DFT results

DFT-r2SCAN run on NbZr2C3 [Pnma, no. 62] finished: unscreened plasma energy of free electrons = 4.55 eV, least unscreened plasma energy over polarisations = 4.31 eV, lowest plasmon = 16.77 eV, sunlight absorbed by an opaque piece = 52 %, daylight through a 10 nm film = 36 %, width of hyperbolic range = 0.00 eV